## triclinic lutetium gallium sulfide Lu5GaS9 (P-1, No. 2)
DFT (r2SCAN) results
stiffness matrix element C11: 99.6 GPa
stiffness matrix element C12: 39.2 GPa
stiffness matrix element C13: 27.6 GPa
stiffness matrix element C22: 97.3 GPa
stiffness matrix element C23: 31.4 GPa
stiffness matrix element C33: 96.8 GPa

## Ca2Mg2GeSi (P4mm), Li on Ca's site, site 1b at 0.5 0.5 0.31, in the growth that favours it most
r2SCAN with HSE06 band edges results
E_f(q = 0, EF = E_VBM): 0.48 eV
E_f(q = -1, EF = E_VBM): 0.50 eV